DFT results

MnP-type PdGe in Pnma, at 300 K by DFT-r2SCAN → frequency below which heat is carried (50%) 52 cm-1, frequency below which heat is carried (90%) 124 cm-1
Sr2GeO4 in No. 70, T = 300 K by DFT-r2SCAN → frequency below which heat is carried (50%) 57 cm-1, frequency below which heat is carried (90%) 128 cm-1
NiV(PO4)2 in P21/m, at 600 K by r2SCAN+U → frequency below which heat is carried (50%) 74 cm-1, frequency below which heat is carried (90%) 168 cm-1
tetragonal Ba2YCu3O6 in P4/mmm, at 300 K by DFT-r2SCAN → frequency below which heat is carried (50%) 71 cm-1, frequency below which heat is carried (90%) 267 cm-1
Sr6CaSn(BO3)6 in No. 148, T = 600 K by DFT-r2SCAN → frequency below which heat is carried (50%) 51 cm-1, frequency below which heat is carried (90%) 198 cm-1
La2SiO4Se in No. 57, T = 300 K by DFT-r2SCAN → frequency below which heat is carried (50%) 53 cm-1, frequency below which heat is carried (90%) 299 cm-1
NaDyS2 in No. 166, T = 300 K by DFT-r2SCAN → frequency below which heat is carried (50%) 67 cm-1, frequency below which heat is carried (90%) 132 cm-1
LaRhIrO6 in No. 163, T = 600 K by DFT-r2SCAN → frequency below which heat is carried (50%) 64 cm-1, frequency below which heat is carried (90%) 205 cm-1
cobaltite (CoAsS), T = 600 K by DFT-r2SCAN → frequency below which heat is carried (50%) 106 cm-1, frequency below which heat is carried (90%) 208 cm-1
MgIrTaO6 in No. 102, T = 300 K by DFT-r2SCAN → frequency below which heat is carried (50%) 60 cm-1, frequency below which heat is carried (90%) 160 cm-1
Y2GeO5 in No. 14, T = 300 K by DFT-r2SCAN → frequency below which heat is carried (50%) 60 cm-1, frequency below which heat is carried (90%) 164 cm-1
NiGa2Te4 in P1, at 600 K by r2SCAN+rVV10 → frequency below which heat is carried (50%) 35 cm-1, frequency below which heat is carried (90%) 65 cm-1
ZnWO4 in P2/c, at 600 K by DFT-r2SCAN → frequency below which heat is carried (50%) 80 cm-1, frequency below which heat is carried (90%) 663 cm-1
In2Te2S in No. 44, T = 300 K by r2SCAN+rVV10 → frequency below which heat is carried (50%) 32 cm-1, frequency below which heat is carried (90%) 61 cm-1
Cs3TaS4 in No. 62, T = 300 K by r2SCAN+rVV10 → frequency below which heat is carried (50%) 22 cm-1, frequency below which heat is carried (90%) 71 cm-1
Ba2NbN3 in C2/c, at 600 K by DFT-r2SCAN → frequency below which heat is carried (50%) 43 cm-1, frequency below which heat is carried (90%) 364 cm-1
Li3RuO4 in No. 13, T = 300 K by DFT-r2SCAN → frequency below which heat is carried (50%) 74 cm-1, frequency below which heat is carried (90%) 329 cm-1
BaRuIrO6 in No. 149, T = 600 K by DFT-r2SCAN → frequency below which heat is carried (50%) 61 cm-1, frequency below which heat is carried (90%) 264 cm-1
Ba5Sb3F in No. 140, T = 300 K by r2SCAN+rVV10 → frequency below which heat is carried (50%) 31 cm-1, frequency below which heat is carried (90%) 99 cm-1
Pd2In3 in No. 164, T = 300 K by DFT-r2SCAN → frequency below which heat is carried (50%) 44 cm-1, frequency below which heat is carried (90%) 110 cm-1
BiB2O4(OH) in P31, at 300 K by DFT-r2SCAN → frequency below which heat is carried (50%) 106 cm-1, frequency below which heat is carried (90%) 506 cm-1
CuAsO4 in No. 12, T = 600 K by r2SCAN+rVV10 → frequency below which heat is carried (50%) 122 cm-1, frequency below which heat is carried (90%) 304 cm-1
wurtzite-stannite Ag2ZnGeS4, T = 300 K by DFT-r2SCAN → frequency below which heat is carried (50%) 28 cm-1, frequency below which heat is carried (90%) 109 cm-1
Cr5B3 in No. 140, T = 600 K by DFT-r2SCAN → frequency below which heat is carried (50%) 153 cm-1, frequency below which heat is carried (90%) 217 cm-1